Calculated properties

compound; symmetry; theory; remark; result
LaNiO3; C2/m; r²SCAN+rVV10; -; "unit cell volume 477.6 Å³; number of formula units Z 8; volume per atom 11.94 Å³"
Tl3PO3S; P63; r²SCAN+rVV10; -; "unit cell volume (Z = 2) 347.2 Å³; volume per atom 21.70 Å³"
Ca2TaPt4Si3; P-4m2; r²SCAN+SOC; -; "unit cell volume 179.6 Å³; number of formula units Z 1"
Ti3NO3; R-3m; LDA; -; "unit cell volume (hexagonal axes) 435.5 Å³; number of atoms in the cell 42"
In4GeTe4; Pa-3; r²SCAN+rVV10; -; unit cell volume (Z = 8) 2330 Å³
ordered InP0.5As0.5; R3m; PBE; -; "unit cell volume (hexagonal axes) 336.0 Å³; number of atoms in the cell 12"
Ag2InSn; P3m1; PET-MAD-S 1.6 (machine-learned potential); -; unit cell volume (8 atoms) 173.9 Å³
Sr2AgAl; P2_1/m; LDA; -; unit cell volume (Z = 2) 239.2 Å³
α-Mg3Sb2; -; MACE-MPA-0 (a learned potential that was trained on PBE), at its own relaxed structure and not DFT's; -; "unit cell volume 134.8 Å³; number of atoms in the cell 5; volume per atom 26.96 Å³"
TiAu4Al3; P4/mmm; N12; -; "unit cell volume 129.6 Å³; number of atoms in the cell 8; volume per atom 16.20 Å³"
Rh2Co5RuNi4; Cm; PBEsol; doubtful: it relaxed to a cell whose proportions differ from the given one's by over 8%; "unit cell volume 271.0 Å³; number of atoms in the cell 24"
IrSeI; P63mc; r²SCAN+rVV10; -; unit cell volume (6 atoms) 148.2 Å³